| Crystal | Symmetry | System | Method | Remark | Result |
|---|---|---|---|---|---|
| GaAg2BO4 | I-4 | ε_biax = -0.75% in the (001) plane | DFT (PBEsol) | - | energy relative to the unstrained cell 0.490 meV/atom; mean in-plane stress, positive in tension -0.952 GPa |
| Fr2TeS2 | Cmc21 | - | r2SCAN+rVV10 | - | nearest neighbours (Te–S) 2.42 Å; nearest neighbours (Fr–S) 3.55 Å |
| Al2Be2Mg2Te7 | C2 | - | DFT (r2SCAN) | - | density 4.38 g/cm³; energy above competing phases 36 meV/atom; cohesive energy 3.28 eV/atom |
| RhMoV6 | Cmmm | - | r2SCAN+SOC | - | volume 13.5 Å³ per atom |
| ammonium beryllium phosphate | Pna21 | - | DFT (r2SCAN) | - | largest clamped film e31f 0.34 C/m²; largest harvesting figure 2.1 GPa |
| TaCo2 | Fd-3m | +1.5% biaxial strain in the (001) plane, other dimensions held | HISS | - | density of states within about 0.2 eV of the Fermi level 0.472 states/eV per atom; spin polarisation near the Fermi level 8.32 %; largest spin moment on one atom 2.063 μB |
| NpO5S | C2/c | - | DFT (r2SCAN) | - | site moments (Np) 2.49 μB |
| GaZn2Rh4Hf(101) surface | P4/mmm | half a plane of Zn termination above Rh | DFT (r2SCAN) | - | work function 4.42 eV |
| BaSiO2CN2 | Cm | - | PBE0 | without LO-TO splitting | top optical phonon 2217 cm⁻¹ |
| Al2Sc3 | P42/mnm | - | DFT (r2SCAN) | metallic, and in good metals electrons carry most of the heat | bulk over shear modulus 1.42; longitudinal sound speed 7.09 km/s; transverse sound speed 4.27 km/s; mean sound speed 4.72 km/s; Debye temperature 508 K; minimum lattice thermal conductivity 1.1 W/(m K) |
| VLi5Cl8 | Cmmm | - | r2SCAN+U | - | net moment 0.00 μB per atom |
| BeP | C2/m | - | DFT (r2SCAN) | - | energy above hull 65 meV/atom; cohesive energy 3.88 eV/atom; density 2.23 g/cm³ |
| VMnF5 | C2/c | - | r2SCAN+U | - | calculated band gap 1.66 eV |
| SnIn3O6 | R-3 | - | r2SCAN with the coupling to phonons | - | Sommerfeld coefficient γ in r2SCAN 2.56 mJ/(mol K²) |
| PdSr2Ge2 | C2/m | - | DFT (r2SCAN) | metallic, and in good metals electrons carry most of the heat | bulk over shear modulus 1.96; longitudinal sound speed 3.93 km/s; transverse sound speed 2.16 km/s; mean sound speed 2.41 km/s; Debye temperature 243 K; minimum lattice thermal conductivity 0.52 W/(m K) |
| Na4Mn2P2O7F6 | P2/c | - | r2SCAN+U | - | energy above hull 0.0 meV/atom; density 3.20 g/cm³ |